DFT results

| formula | symmetry | case | functional | remark | result |
|---|---|---|---|---|---|
| orthorhombic TiMo₂TaSi₄ | Pmm2 | +2.4% biaxial strain in the (100) plane | r2SCAN | - | calculated band gap 0.00 eV |
| monoclinic La₂MgPtO₆ | P2₁/c | missing lanthanum atom | r2SCAN with HSE06 band edges | further charges may be stable | number of unpaired spins in charge state -2 1; number of unpaired spins in charge state -3 0.00 |
| Na3LiSe4 | Amm2 | - | PBEsol | - | V/N 27.5 Å³ per atom |
| triclinic Hg₈Cd₃FeTe₁₂ | P1 | - | r2SCAN+rVV10 | - | G 13 GPa; modulus of elasticity in tension 35 GPa |
| monoclinic Sr₂PbO₄ | P2₁/c | - | vdW-DF3-opt1 | - | electron effective mass m* 0.40 m0 |
| trigonal Cd₃Hg₃S₂Te₄ | P3m1 | - | sX-LDA | - | calculated band gap 0.00 eV |
| orthorhombic La₃YS₄ | Cmmm | - | r2SCAN | - | Bader volume averaged over La sites 22.6 Å³; Bader volume averaged over Y sites 15.8 Å³; Bader volume averaged over S sites 27.9 Å³ |
| UPt | Cmcm | (001) surface, 4.0 Å film | BEEF-vdW | - | magnetic moment per atom 1.29 μB/atom |
| orthorhombic Ta₆MoRh | Cmmm | - | PBEsol | - | electron-phonon resistivity at 300 K 13.2 μΩ·cm |
| tetragonal CaTiIr | P4/nmm | - | r2SCAN | - | bare Drude plasma energy 3.01 eV; minimum Drude plasma frequency over polarization directions 1.96 eV; lowest-energy plasmon 11.79 eV; plasmonic quality factor −ε1/ε2 at 633 nm 0.07; solar absorptance of an opaque sample 52 %; light transmittance τv of a 10 nm layer 43 % |
| zinc-blende ZnS | - | small electron polaron | r2SCAN | no self-trapped carrier was found | stabilisation energy of the self-trapped state 0.00 eV |
| HfPdCuIn | F-43m | - | HSE06 | doubtful: it includes the strain energy of another functional's geometry | E_f -0.57 eV/atom |
| cubic NiPdAuSn | F-43m | - | r2SCAN | - | mean net atomic charge of Ni from Bader analysis 0.05 e; mean net atomic charge of Pd from Bader analysis -0.31 e; mean net atomic charge of Au from Bader analysis -0.43 e; mean net atomic charge of Sn from Bader analysis 0.69 e |
| monoclinic Ba₂GeTe₂S₂ | P2₁/m | - | HSE06 with spin–orbit coupling | - | intrinsic Seebeck coefficient along the direction of highest electrical conductivity at 900 K -718 μV/K; S (undoped, second-best conducting axis, 900 K) 533 μV/K; undoped Seebeck coefficient along the third-best conducting direction at 900 K 112 μV/K |
| Cs2LiScCl6 | R-3m | holes | r2SCAN with spin–orbit coupling | - | (PF/τ)_max (300 K) 7.7 ×10¹⁰ W/(m K² s); (PF/τ)_max (600 K) 16 ×10¹⁰ W/(m K² s); (PF/τ)_max (900 K) 20 ×10¹⁰ W/(m K² s) |
| Pm-3m ThRh3(100) on Fm-3m BaO(100) | - | - | r2SCAN+rVV10 | - | minimum atom–atom distance between film and substrate 2.43 Å; interface dipole potential step ΔV 2.53 eV |
| CsZr6CI14 | Cmce | - | r2SCAN+rVV10 | - | V/N 33.6 Å³ per atom |
| orthorhombic NaAlI₄ | Pnma | - | r2SCAN with spin–orbit coupling | - | band gap Eg including spin-orbit coupling (r2SCAN) 3.83 eV |
| Y4CuTe3 | Cmmm | - | r2SCAN+rVV10 | - | Bader volume averaged over Y sites 17.3 Å³; Bader volume averaged over Cu sites 32.9 Å³; Bader volume averaged over Te sites 40.0 Å³ |
| orthorhombic RaPb(SO₄)₂ | Pmc2₁ | - | r2SCAN | - | principal EFG component Vzz at the Ra site -24.6 ×10²¹ V/m²; (Vxx − Vyy)/Vzz at the Ra site 0.11; principal EFG component Vzz at the Pb site -1.74 ×10²¹ V/m²; (Vxx − Vyy)/Vzz at the Pb site 0.73 |
| Ta5Mo4Mn | P4/mmm | - | r2SCAN | - | energy below which phonons contribute half of the electrical resistivity at 77 K 18 meV |
| tetragonal CdCN₂ | I-42d | -0.75% biaxial strain in the (100) plane | PBEsol | - | lowest ω_opt(Γ) (< 0 if imaginary) 28.53 cm-1 |
| MnFeSi2O6 | C2/c | (110) surface, ending in O over Mn | r2SCAN+U | - | specific surface energy 0.84 J/m2 |
| HfSe₂/phosphorene bilayer | - | - | HSE06 with r2SCAN's spin-orbit shift | - | calculated band gap Eg of phosphorene 1.55 eV; calculated band gap Eg of HfSe₂ 1.13 eV |